Simulation summary

Formula  Symmetry  Method  Result
La6Ag5Sb  Immm  r2SCAN  La-site μ_spin magnitude (incl. SOC) 0.14 μ_B; total spin magnetization with SOC 1.90 μB per formula unit
Hf2Gd2O5S2  I4/mmm  r2SCAN  Gd-site μ_spin magnitude (incl. SOC) 6.90 μ_B
TaCr2LaBa2O8  P4/mmm  r2SCAN+U  Cr-site μ_spin magnitude (incl. SOC) 2.81 μ_B
TlMnSn2Cl8  P-1  r2SCAN+U+rVV10  Mn-site μ_spin magnitude (incl. SOC) 3.77 μ_B; total spin magnetization with SOC 4.00 μB per formula unit